DFT results

1. Cl₃Ga (space group P1̄, No. 2): HSE06+D3 lowest optical phonon at the zone centre (negative if imaginary) 31.36 cm⁻¹
2. Mo₂TaTi (space group Pmmm, No. 47): SevenNet-l3i5 (machine-learned potential) lowest optical phonon at the zone centre (negative if imaginary) 107.0 cm⁻¹
3. CdK₂S₄Sn (space group I4̄2m, No. 121), at 6 GPa: r2SCAN meta-GGA lowest optical phonon at the zone centre (negative if imaginary) 72.70 cm⁻¹, mean electronic relative permittivity 5.082, long-wavelength refractive index (mean over directions) 2.254, birefringence (extraordinary less ordinary index) 0.272
4. NaGaAs (space group C2/m), -3% biaxial strain in the (001) plane: BEEF-vdW (remark: doubtful: the pseudopotential, basis or grid may have caused an error) lowest optical phonon at the zone centre (negative if imaginary) -40.78 cm⁻¹
5. ZnRh2 (space group Fd-3m): HSEsol lowest optical phonon at the zone centre (negative if imaginary) -123.6 cm⁻¹
6. M-YTaO4 (space group C2/c): DFT (PBEsol) lowest optical phonon at the zone centre (negative if imaginary) 115.5 cm⁻¹
7. ZrCoGe2 (space group P4/nmm): MACE-MPA-0 (machine-learned potential) lowest optical phonon at the zone centre (negative if imaginary) 85.80 cm⁻¹
8. InScGe2O7 (space group C2), on the lattice of YScGe2O7: r2SCAN meta-GGA lowest optical phonon at the zone centre (negative if imaginary) 84.00 cm⁻¹, mean electronic relative permittivity 3.634, long-wavelength refractive index (mean over directions) 1.906
9. ClISr (space group P4/nmm, No. 129), on the lattice of SrBrI: r2SCAN meta-GGA lowest optical phonon at the zone centre (negative if imaginary) 26.13 cm⁻¹, mean electronic relative permittivity 3.457, long-wavelength refractive index (mean over directions) 1.859, birefringence (extraordinary less ordinary index) -0.009
10. FeMn₄Ni₄Pt (space group P4/m, No. 83): DFT (PBEsol) lowest optical phonon at the zone centre (negative if imaginary) 87.61 cm⁻¹
11. NaHgInBr6 (space group P312): DFT (PBEsol) lowest optical phonon at the zone centre (negative if imaginary) 23.15 cm⁻¹, mean electronic relative permittivity 4.156, long-wavelength refractive index (mean over directions) 2.039
12. AuCd (space group Pnma, No. 62), on the lattice of AuGa: r2SCAN meta-GGA lowest optical phonon at the zone centre (negative if imaginary) 46.59 cm⁻¹
13. CdCo2P2 (space group I4/mmm), +1.5% biaxial strain in the (100) plane, other dimensions held: MACE-MPA-0 (machine-learned potential) lowest optical phonon at the zone centre (negative if imaginary) 102.3 cm⁻¹
14. Al₃InN₆Sc₂ (space group P3̄m1, No. 164): PET-OMAD-S+D3(BJ) (machine-learned potential) lowest optical phonon at the zone centre (negative if imaginary) 97.97 cm⁻¹, mean lattice thermal conductivity at 300 K 15.01 W/(m K), lattice thermal conductivity across the c axis at 300 K 16.51 W/(m K), lattice thermal conductivity along the c axis at 300 K 12.02 W/(m K), mean lattice thermal conductivity at 300 K with a single isotope of each element 15.02 W/(m K)
15. tetragonal Cu₂HgI₄, -1.5% uniaxial strain along [001]: DFT-LDA lowest optical phonon at the zone centre (negative if imaginary) 41.01 cm⁻¹
16. B2 NiAl (space group Pm-3m), +3% shear strain between [110] and [001]: CHGNet 0.3.0 (machine-learned potential) lowest optical phonon at the zone centre (negative if imaginary) 157.6 cm⁻¹
17. ferroelectric LiTaO3 (space group R3c), -3% uniaxial strain along [0001]: DFT (PBEsol) lowest optical phonon at the zone centre (negative if imaginary) 136.2 cm⁻¹, mean lattice thermal conductivity at 300 K 6.341 W/(m K), lattice thermal conductivity across the c axis at 300 K 5.687 W/(m K), lattice thermal conductivity along the c axis at 300 K 7.649 W/(m K), mean lattice thermal conductivity at 300 K with a single isotope of each element 6.357 W/(m K) [experiment: unstrained LiTaO3 (R3c): thermal conductivity = 4.4 W/(m K) (298 K), thermal conductivity = 4.2 W/(m K) (single crystal)]
18. BaF₆Ni (space group R3̄m, No. 166), -1% uniaxial strain along [1-100]: DFT (PBEsol) lowest optical phonon at the zone centre (negative if imaginary) -38.01 cm⁻¹, mean electronic relative permittivity 3.195, long-wavelength refractive index (mean over directions) 1.787
19. ScPO4 (space group Cmmm): MACE-MPA-0 (machine-learned potential) lowest optical phonon at the zone centre (negative if imaginary) 71.75 cm⁻¹
20. OZn (space group F4̄3m, No. 216), -0.8% uniaxial strain along [110]: HSE06 hybrid DFT lowest optical phonon at the zone centre (negative if imaginary) 387.2 cm⁻¹
21. Ti4PdHg (space group P4/mmm): SevenNet-l3i5 (machine-learned potential) lowest optical phonon at the zone centre (negative if imaginary) 62.32 cm⁻¹
22. CN₂O₂Y₂ (space group P3̄m1, No. 164): DFT (PBEsol) lowest optical phonon at the zone centre (negative if imaginary) 120.2 cm⁻¹, mean electronic relative permittivity 4.126, long-wavelength refractive index (mean over directions) 2.031, birefringence (extraordinary less ordinary index) 0.315
23. Cu₂NiSn₄ (space group C2/m, No. 12): HSE06 hybrid DFT lowest optical phonon at the zone centre (negative if imaginary) 71.94 cm⁻¹
24. C₃Ge₃Si₂ (space group Fmm2, No. 42): PET-MAD-S 1.6 (machine-learned potential) lowest optical phonon at the zone centre (negative if imaginary) 180.0 cm⁻¹